{"formula": "In5P3S3", "sg": "No. 25", "xc": "r²SCAN+rVV10", "elastic constant C44 [GPa]": 18.7, "elastic constant C55 [GPa]": 30.6, "elastic constant C66 [GPa]": 5.3}
{"formula": "ZrTi4N", "sg": "No. 15", "xc": "DFT-r2SCAN", "elastic constant C11 [GPa]": 219, "elastic constant C12 [GPa]": 87.5, "elastic constant C13 [GPa]": 81.9, "elastic constant C22 [GPa]": 211, "elastic constant C23 [GPa]": 108, "elastic constant C33 [GPa]": 231}
{"formula": "Yb2Tl", "sg": "No. 62", "xc": "DFT-r2SCAN", "elastic constant C11 [GPa]": 42.7, "elastic constant C12 [GPa]": 28.4, "elastic constant C13 [GPa]": 20.1, "elastic constant C22 [GPa]": 70.6, "elastic constant C23 [GPa]": 29.1, "elastic constant C33 [GPa]": 71.6}
{"formula": "C12H18N8O6", "sg": "No. 2", "xc": "r²SCAN+rVV10", "elastic constant C24 [GPa]": 0.5, "elastic constant C25 [GPa]": -0.6, "elastic constant C26 [GPa]": -5.9, "elastic constant C34 [GPa]": 0.5, "elastic constant C35 [GPa]": 6.9, "elastic constant C36 [GPa]": -1.0}
{"formula": "LaYPd5Ga2", "sg": "No. 123", "xc": "DFT-r2SCAN", "elastic constant C11 [GPa]": 144, "elastic constant C12 [GPa]": 89.8, "elastic constant C13 [GPa]": 98.9, "elastic constant C33 [GPa]": 162, "elastic constant C44 [GPa]": 46.0, "elastic constant C66 [GPa]": 33.3}
{"formula": "Sc3Pd4Ag", "sg": "No. 166", "xc": "DFT-r2SCAN", "elastic constant C11 [GPa]": 181, "elastic constant C12 [GPa]": 107, "elastic constant C13 [GPa]": 86.6, "elastic constant C33 [GPa]": 190, "elastic constant C44 [GPa]": 20.2, "elastic constant C14 [GPa]": -18.8}
{"formula": "Sr3Ag2Si4", "sg": "No. 12", "xc": "DFT-r2SCAN", "elastic constant C44 [GPa]": 42.6, "elastic constant C55 [GPa]": 45.6, "elastic constant C66 [GPa]": 40.7, "elastic constant C15 [GPa]": -9.8, "elastic constant C25 [GPa]": -8.9, "elastic constant C35 [GPa]": -16.5}
{"formula": "Zn2NiV3O8", "sg": "No. 5", "xc": "r²SCAN+U", "elastic constant C46 [GPa]": 16.4}
{"formula": "Zr3PN", "sg": "No. 63", "xc": "DFT-r2SCAN", "elastic constant C44 [GPa]": 90.8, "elastic constant C55 [GPa]": 129, "elastic constant C66 [GPa]": 140}
{"formula": "C9H13N4NdO9", "sg": "No. 2", "xc": "r²SCAN+rVV10", "elastic constant C44 [GPa]": 25.7, "elastic constant C55 [GPa]": 19.0, "elastic constant C66 [GPa]": 23.6, "elastic constant C14 [GPa]": 1.4, "elastic constant C15 [GPa]": 7.0, "elastic constant C16 [GPa]": 4.5}
{"formula": "Co5In6", "sg": "No. 71", "xc": "DFT-r2SCAN", "elastic constant C44 [GPa]": 70.6, "elastic constant C55 [GPa]": 45.6, "elastic constant C66 [GPa]": 66.7}
{"formula": "MgPtAu", "sg": "Cm", "xc": "DFT-r2SCAN", "elastic constant C46 [GPa]": 3.6}